Calculated properties

We ran r²SCAN on Y2Sc2Ga2O [I4/mmm] and found that its −ε′/ε″ (633 nm) is 0.04, its solar absorptance at zero transmittance is 47 %, its VLT (10 nm film) is 34 %, its hyperbolic bandwidth is 0.00 eV and its average imaginary part of the interband relative permittivity (800–2500 nm) is 31.
When Ta6Cu8Be15 [No. 225] is calculated with r²SCAN, the −ε′/ε″ (633 nm) is 0.13, the solar absorptance at zero transmittance is 40 %, the VLT (10 nm film) is 21 % and the average imaginary part of the interband relative permittivity (800–2500 nm) is 51.